At the r2SCAN+rVV10 level, P-6m2 GaSe(0001) on Fm-3m MgSe(100) shows a work of separation of 0.238 J/m², a shortest distance across of 3.61 Å and an interface dipole of -0.0454 eV.